Formula, Space group, Case, Theory, Computed band gap [eV]
Mg₃Ag₁₂Hg₃Ga₂, "R32, no. 155", -, PBEsol, 0.0
In₂GeP₂, "R3m, no. 160", -, r2SCAN, 0.4
Tl₄AgInTe₄, "I222, no. 23", -, HSE06, 0.9
BaHgTe₂, "I4₁/amd, no. 141", -, HSE06, 1.8
Lu₂Zr₃O₉, "P1, no. 1", -, HSE06, 5.8
NaCl-type potassium hydride, -, -, r2SCAN, 3.9
O3-sodium cobalt oxide, "R3̄m, no. 166", -, HSE06, 4.1
ZrSe₂ (zirconium diselenide), -, 2D sheet, HSE06, 1.1